r2SCAN run on Ag5Al6 [C2/m] finished: volume of the unit cell (Z = 2) = 361.4 Å³
PBEsol run on Cd2 Mg1 S5 Sn2 [R3̄m] finished: volume of the unit cell (hexagonal axes) = 625.9 Å³, number of formula units Z = 3
PBEsol run on Mg2 Mn2 Se1 Te3 [Fmm2] (remark: not the ground state) finished: volume of the unit cell (32 atoms) = 961.4 Å³
SevenNet-0 (machine-learned potential) run on Bi2 F8 In1 Tl1 [Cm] finished: volume of the unit cell = 541.4 Å³, number of atoms in the cell = 24, volume per atom = 22.56 Å³
r2SCAN+rVV10 run on Na2Ba2O3 [P63/mmc] finished: volume of the unit cell (14 atoms) = 249.3 Å³
r2SCAN run on B2 ErMg finished: volume of the unit cell = 53.22 Å³, number of atoms in the cell = 2
r2SCAN run on H5 Rb2 Rh1 [P4₂nm] finished: volume of the unit cell = 323.0 Å³, number of formula units Z = 2, volume per atom = 20.19 Å³
r2SCAN run on Ag1 Sc3 [Imma] finished: volume of the unit cell (Z = 4) = 356.3 Å³
r2SCAN run on Al1 Rh2 W1 [P4/mmm] finished: volume of the unit cell = 55.55 Å³, number of formula units Z = 1
SevenNet-0+D3(BJ) (machine-learned potential) run on Al2 Cu3 O6 Sc1 [C2/m] finished: volume of the unit cell (24 atoms) = 259.0 Å³, volume per atom = 10.79 Å³
PBEsol run on Sn2HfZrO6 [P4mm] finished: volume of the unit cell = 140.5 Å³, number of atoms in the cell = 10
r2SCAN run on Pb2 Sr1 Te3 [C2/m] finished: volume of the unit cell = 432.0 Å³, number of atoms in the cell = 12, volume per atom = 36.00 Å³
r2SCAN+rVV10 run on I1 Sr2 Zn2 [R3̄m] finished: volume of the unit cell (hexagonal axes, 15 atoms) = 459.1 Å³
r2SCAN run on Ag1 Bi1 Cr2 O6 [R3] finished: volume of the unit cell (hexagonal axes) = 330.6 Å³, number of formula units Z = 3
r2SCAN+rVV10 run on In1 Pt2 Sc1 Te5 [P1̄] finished: volume of the unit cell = 482.0 Å³, number of formula units Z = 2
PBE+D3(BJ) run on wurtzite beryllium sulfide finished: volume of the unit cell (Z = 2) = 55.90 Å³
PET-OMAD-S (machine-learned potential) run on Hg2 S5 Se1 Te4 Zn8 [R3m] finished: volume of the unit cell (hexagonal axes) = 1432 Å³, number of formula units Z = 3
PBEsol run on 4H-silicon carbide finished: volume of the unit cell (8 atoms) = 82.81 Å³
PBEsol run on Ba4Au8SnBiAs6 [I-42m] finished: volume of the unit cell = 948.9 Å³, number of formula units Z = 2
r2SCAN run on Mg3Sc6Hf2Ti [Cmmm] finished: volume of the unit cell (Z = 2) = 551.3 Å³
PBEsol run on Al3 As1 P1 Sb1 [C222₁] finished: volume of the unit cell (Z = 4) = 572.5 Å³
PBE+U run on Cs3 La1 O8 V2 [P2₁/m] finished: volume of the unit cell = 552.7 Å³, number of formula units Z = 2
r2SCAN run on La2 Nd1 O6 Rb3 [C2/m] finished: volume of the unit cell (24 atoms) = 467.3 Å³
r2SCAN+rVV10 run on Sillén-type BaBiO₂Br [Cmcm] finished: volume of the unit cell = 453.6 Å³, number of atoms in the cell = 20